Computed values

formula  symmetry  system  method  transverse speed of sound in a polycrystal [km/s]  elastic Debye temperature [K]
Li2ZnBr3Cl  Cm, no. 8  -  SG4  1.347  150.8
Ta3MoN2  P-3m1, no. 164  P-3m1-type order, 25% pairs of dissimilar atoms  PET-OMAD-S (machine-learned potential)  2.565  366.4